DFT results

CrAl4C4 (space group P63/mmc); r²SCAN (remark: the magnetic order is undecided); net spin moment: 0.19 Bohr magnetons per atom
willemite-type Zn2GeO4; r²SCAN; net spin moment: 0.00 Bohr magnetons per atom
FeSiO3 orthopyroxene; r2SCAN+D3 (remark: D3 may have made this false; in its own antiferromagnetic order); net spin moment: 0.00 Bohr magnetons per atom
triclinic Fe2B2O5 (space group P-1, no. 2); vdW-DF2 (remark: in its own antiferromagnetic order); net spin moment: 0.00 Bohr magnetons per atom
delafossite CuScO2 (space group R-3m); r2SCAN+U; net spin moment: 0.00 Bohr magnetons per atom
cubic Lu3SnB (lutetium tin boride) (space group Pm-3m, no. 221); r²SCAN; net spin moment: 0.00 Bohr magnetons per atom
tetragonal Sc5BSe4 (space group I4/m, no. 87); r2SCAN+rVV10; net spin moment: 0.00 Bohr magnetons per atom
Sr5As2S2 (space group Pmc21); r²SCAN; net spin moment: 0.00 Bohr magnetons per atom
La2CrO2Se2 (space group P-1); r²SCAN; net spin moment: 0.00 Bohr magnetons per atom
trigonal Mn3Fe3Sc4Cr2O18 (space group P31m, no. 157); r2SCAN+U; net spin moment: 0.17 Bohr magnetons per atom
corundum V2O3 (space group R-3c, no. 167), -1% biaxial strain in the (10-10) plane; optB88-vdW+U; net spin moment: 0.80 Bohr magnetons per atom
NaLa2RuO6 (space group P21/c); r²SCAN; net spin moment: 0.00 Bohr magnetons per atom
tetragonal Fe-Ru-Pt-Ni compound FeRuPt4Ni4 (space group P4mm, no. 99); rMS-RPBEl; net spin moment: 0.72 Bohr magnetons per atom
tetragonal Y3GeN (space group P4/mbm, no. 127); PBEsol (remark: the magnetic order is undecided); net spin moment: 0.10 Bohr magnetons per atom
cubic ZnBe3Te4 (zinc beryllium telluride) (space group P-43m, no. 215); r²SCAN; net spin moment: 0.00 Bohr magnetons per atom
rhombohedral MgAl2Ti5N9H2 (space group R3m, no. 160); r²SCAN; net spin moment: 0.02 Bohr magnetons per atom